Computed values

We ran phonons alone in r2SCAN, at 300 K on ScTiN2 (space group R-3m) (spin-orbit: if heavy) and found that its ρph(300 K) is 15.00 μΩ cm and its electron mean free path λ at 300 K (r2SCAN, with any SOC correction) is 6.9 nm.